TaVSi2As2 in P4mm; MS-PBEl; unit cell volume 90.53 Å³; number of atoms in the cell 6
NbCrN2 in P3m1; PBEsol; unit cell volume 45.56 Å³; number of formula units Z 1; volume per atom 11.39 Å³
ZrNb5CN5 in P4mm; PBEsol; unit cell volume 129.8 Å³; number of formula units Z 1; volume per atom 10.82 Å³
NbAu in Pmmn; r²SCAN; unit cell volume (Z = 2) 70.84 Å³; volume per atom 17.71 Å³
NiInF4 in Amm2; r²SCAN+U; unit cell volume (Z = 4) 351.4 Å³
Ca2Mg6SnN6 in R-3; r²SCAN; unit cell volume (hexagonal axes, Z = 3) 605.7 Å³
K3RbCl4F4 in Amm2; PBEsol; unit cell volume 536.4 Å³; number of formula units Z 2
KPb3 in Pm-3m; r²SCAN; unit cell volume 127.4 Å³; number of formula units Z 1